Within r2SCAN+rVV10, SrSn₂As₂(0001) (R3̄m) grown on SrTa₂O₆(101) (Pnma) (remark: this method failed a lab check: work of separation) is found to have a work of separation of 0.41 J/m².
Within r2SCAN+rVV10, InGaP₂(001) (P4̄m2) [zincblende (100)] grown on PbClF(001) (P4/nmm) is found to have a work of separation of 0.567 J/m², a shortest distance across of 2.73 Å and an interface dipole of 0.00528 eV.
BaTiO₃(100) (Amm2) grown on TlInS₂(0001) (P6₃/mmc) was studied in r2SCAN+rVV10, where its work of separation equals 0.29 J/m², its shortest distance across equals 2.95 Å and its interface dipole equals 0.15 eV.
Mo₂N(001) (I4₁/amd) grown on Co(0001) (P6₃/mmc) was studied in r2SCAN+rVV10, where its work of separation equals 3.45 J/m², its shortest distance across equals 2.27 Å and its contact potential equals -1.41 eV.
Within r2SCAN+rVV10, Mo₂N(001) (I4₁/amd) grown on YPt₃(100) (Pm3̄m) is found to have a work of separation of 3.97 J/m², a shortest distance across of 2.15 Å and a contact potential of -1.56 eV.
AlN(112̄0) (P6₃mc) grown on Bi₂MoO₆(120) (Pca2₁) was studied in r2SCAN+rVV10, where its work of separation equals 1.72 J/m², its shortest distance across equals 1.75 Å and its interface dipole equals 0.09 eV.
W(110) on MgAl2O4(001) (spinel structure) was studied in r2SCAN+rVV10 (remark: this method failed a lab check: a work of adhesion's change between two substrates), where its work of separation equals 1.02 J/m², its work of adhesion (at most twice the metal's surface energy) equals 1.02 J/m² and its contact angle equals 138 degrees.
NiS(022̄1) (R3m) grown on TiSi₂(111) (Fddd) was studied in r2SCAN+rVV10, where its work of separation equals 2.14 J/m², its shortest distance across equals 2.16 Å and its contact potential equals 0.86 eV.